Computed values

Compound & Space group & Method & Result \\
\hline
rhombohedral LaAu$_{3}$Al$_{7}$ & R$\bar{3}$c, No. 167 & DFT (PBE) & unit-cell volume (hexagonal axes, 66 atoms) 1242 Å³ \\
rhombohedral NaYCl$_{2}$Br$_{2}$ & R3m, No. 160 & DFT (r2SCAN) & unit-cell volume (hexagonal axes) 501.3 Å³; number of formula units Z 3 \\
rhombohedral MgScCuAg$_{3}$ & R3m, No. 160 & hybrid DFT (HSE06) & unit-cell volume (hexagonal axes) 330.5 Å³; number of atoms in the cell 18 \\
monoclinic TlLa$_{4}$AlTiTa$_{4}$O$_{20}$ & P2$_{1}$, No. 4 & DFT (r2SCAN) & unit-cell volume 817.8 Å³; number of formula units Z 2; volume per atom 13.19 Å³ \\
trigonal K$_{2}$In$_{4}$O$_{7}$ & P$\bar{3}$1m, No. 162 & DFT (r2SCAN) & unit-cell volume (13 atoms) 198.6 Å³; volume per atom 15.28 Å³ \\
rhombohedral BaSrZr$_{2}$O$_{6}$ & R3m, No. 160 & DFT (PBEsol) & unit-cell volume (hexagonal axes, 30 atoms) 432.4 Å³ \\
trigonal MgLaCo$_{2}$Sb$_{2}$ & P$\bar{3}$m1, No. 164 & DFT (PBEsol) & unit-cell volume (6 atoms) 116.3 Å³ \\
FeNbO4 & F222 & PET-OMat-S (machine-learned potential) & unit-cell volume 310.5 Å³; number of formula units Z 4; volume per atom 12.94 Å³ \\
cubic LiRbHgTe & F$\bar{4}$3m, No. 216 & DFT (r2SCAN) & unit-cell volume (16 atoms) 516.9 Å³ \\
tetragonal Ti$_{2}$MnCu & P4/mmm, No. 123 & DFT (r2SCAN) & unit-cell volume (Z = 1) 57.52 Å³ \\
hexagonal YSeF & P6$_{3}$mc, No. 186 & SCAN+rVV10 & unit-cell volume (6 atoms) 124.1 Å³ \\
orthorhombic ordered RhGe$_{0.5}$Si$_{0.5}$ & Pmc2$_{1}$, No. 26 & DFT (r2SCAN) & unit-cell volume (8 atoms) 114.8 Å³ \\
rhombohedral Cu$_{3}$BO$_{3}$ & R32, No. 155 & DFT (r2SCAN) & unit-cell volume (hexagonal axes, Z = 3) 214.8 Å³; volume per atom 10.23 Å³ \\
rhombohedral V$_{2}$ZnC & R3m, No. 160 & DFT (r2SCAN) & unit-cell volume (hexagonal axes, 12 atoms) 141.7 Å³ \\
rhombohedral Sc$_{4}$RhNi$_{2}$Zn & R$\bar{3}$m, No. 166 & hybrid DFT (HSE06) & unit-cell volume (hexagonal axes) 401.2 Å³; number of formula units Z 3; volume per atom 16.72 Å³ \\
monoclinic K$_{2}$Sn$_{2}$S$_{5}$ & C2/c, No. 15 & r2SCAN+rVV10 & unit-cell volume (36 atoms) 939.6 Å³ \\
cubic BaIrGe & P2$_{1}$3, No. 198 & DFT (PBEsol) & unit-cell volume (12 atoms) 301.1 Å³ \\
orthorhombic LaPd$_{2}$Au & Pmma, No. 51 & DFT (r2SCAN) & unit-cell volume 164.7 Å³; number of formula units Z 2; volume per atom 20.58 Å³ \\
K2LaBiSe4 & P2/m & LAK & unit-cell volume (Z = 1) 258.7 Å³ \\
tetragonal Pb$_{2}$Bi$_{2}$O$_{4}$Te & I4/mmm, No. 139 & hybrid DFT (HSE06) & unit-cell volume 379.1 Å³; number of atoms in the cell 18; volume per atom 21.06 Å³ \\
trigonal CSi$_{3}$ & P3m1, No. 156 & PET-MAD-S 1.6 (machine-learned potential) & unit-cell volume 58.18 Å³; number of formula units Z 1 \\
trigonal ordered Sn$_{0.0625}$Ge$_{0.8125}$Si$_{0.125}$ & P3m1, No. 156 & DFT (r2SCAN) & unit-cell volume 370.2 Å³; number of atoms in the cell 16 \\
IrAl2 & Fm-3m & DFT (PBE) & unit-cell volume (12 atoms) 204.6 Å³ \\
monoclinic Pt$_{8}$GaAlGe$_{6}$ & Pm, No. 6 & DFT (r2SCAN) & unit-cell volume 259.4 Å³; number of formula units Z 1 \\
Ca3Mg6BiSb2As3 & P31m & PET-MAD-S 1.6 (machine-learned potential) & unit-cell volume 390.6 Å³; number of formula units Z 1 \\
trigonal CuSiS & P$\bar{3}$m1, No. 164 & DFT (r2SCAN) & unit-cell volume 107.0 Å³; number of atoms in the cell 6 \\
orthorhombic FeCoB$_{2}$ & Pmn2$_{1}$, No. 31 & DFT (PBE) & unit-cell volume (Z = 2) 63.38 Å³ \\
RuCoSn8 & I-4c2 & DFT (PBEsol) & unit-cell volume 894.1 Å³; number of atoms in the cell 40; volume per atom 22.35 Å³ \\
trigonal Mo$_{2}$S$_{3}$Se & P3m1, No. 156 & PBE+D3(BJ) & unit-cell volume 107.1 Å³; number of formula units Z 1; volume per atom 17.84 Å³ \\
tetragonal CuAl$_{5}$Te$_{8}$ & P$\bar{4}$2m, No. 111 & r2SCAN+rVV10 & unit-cell volume 421.4 Å³; number of atoms in the cell 14 \\
trigonal SrPtWO$_{6}$ & P312, No. 149 & hybrid DFT (HSE06) & unit-cell volume (Z = 1) 126.7 Å³ \\
VOF & P41212 & PET-OMat-S (machine-learned potential) & unit-cell volume 139.1 Å³; number of formula units Z 4; volume per atom 11.59 Å³ \\